DFT results

## trigonal MgCdZn₄Te₆ (No. 156)
hybrid DFT (HSE06) results
conventional cell volume (12 atoms): 369.1 Å³